Computed values

HSE06 gives Rb₈K₄AsP₃ [No. 44] a unit-cell volume (32 atoms) of 1256 Å³.
HSEsol predicts that CuSbTe2 [P3m1] has a unit-cell volume (Z = 1) of 110.2 Å³.
optB88-vdW predicts that PbSnSSe [No. 10] has a unit cell volume of 218.6 Å³, a number of atoms in the cell of 8 and a volume per atom of 27.32 Å³.
PBE gives RbAu3S2 [C2/m] a unit cell volume (24 atoms) of 719.4 Å³ and a volume per atom of 29.97 Å³.
r2SCAN predicts that HfZrCuZn [No. 99] has a cell volume V of 70.32 Å³ and a number of atoms in the cell of 4.
LDA gives In4PSb3 [R3m] a cell volume V (hexagonal axes) of 754.7 Å³ and a number of formula units Z of 3.
LDA gives Fe6ZnSn [P2/m] a volume of the conventional unit cell of 98.68 Å³ and a number of formula units Z of 1.
r2SCAN gives IrNi [No. 221] a unit cell volume (2 atoms) of 24.64 Å³.
r2SCAN predicts that CeCu₂Sn₂ [No. 139] has a cell volume V of 213.4 Å³ and a number of atoms in the cell of 10.
r2SCAN+rVV10 gives C15H11Cl2NO4 [P-1] a cell volume (Z = 2) of 708.8 Å³.
r2SCAN predicts that Tc₇Ir [No. 187] has a volume of the unit cell of 113.3 Å³ and a number of formula units Z of 1.
LDA predicts that Ti₃AuZn₂ [No. 99] has a unit-cell volume of 90.49 Å³, a number of formula units Z of 1 and a volume per atom of 15.08 Å³.
r2SCAN+rVV10 predicts that WTeSe [No. 12] has a cell volume V of 287.2 Å³ and a number of atoms in the cell of 12.
r2SCAN gives LaMg2NbN4 [Pmn21] a unit cell volume of 240.2 Å³ and a number of formula units Z of 2.
r2SCAN+rVV10 predicts that zinc-blende boron bismuthide has a cell volume V (8 atoms) of 163.7 Å³ and a volume per atom of 20.46 Å³.
r2SCAN gives Li₅GaSn₂ [No. 122] a volume of the unit cell (Z = 4) of 566.4 Å³ and a volume per atom of 17.70 Å³.
SevenNet-l3i5 (machine-learned potential) predicts that germanium(IV) selenide (GeSe₂) [No. 140] has a volume of the conventional unit cell (Z = 4) of 281.7 Å³.
PBEsol predicts that TiW₆Al [No. 166] has a cell volume V (hexagonal axes, Z = 3) of 370.7 Å³ and a volume per atom of 15.44 Å³.
r2SCAN gives Zn2Co3Se5 [I-4m2] a cell volume V of 436.2 Å³ and a number of formula units Z of 2.
r2SCAN gives RuSb [No. 62] a unit cell volume (Z = 4) of 148.0 Å³.
HSE06 gives ZrS2 [Fd-3m] a conventional cell volume of 1140 Å³ and a number of atoms in the cell of 48.
PBEsol predicts that C40 chromium disilicide has a unit cell volume (9 atoms) of 104.3 Å³.
r2SCAN gives Hg₁₀Zn₆MoO₁₅(BO₃) [No. 1] a cell volume of 590.4 Å³, a number of formula units Z of 1 and a volume per atom of 16.40 Å³.
r2SCAN gives Sc2Os5B4 [Pbam] a unit cell volume (22 atoms) of 259.2 Å³.